## Zr3O (R-3c)
DFT-r2SCAN results
unit cell volume (hexagonal axes, 24 atoms): 431.7 Å³
volume per atom: 17.99 Å³